Calculated properties

| crystal | space group | theory | result |
|---|---|---|---|
| I8Pb3Sn | P-3m1, no. 164 | PBE+D3(BJ) | unit cell volume (12 atoms) 497.0 Å³ |
| Al4As4SZn | R3m, no. 160 | r2SCAN | volume of the conventional unit cell (hexagonal axes, 30 atoms) 668.7 Å³; volume per atom 22.29 Å³ |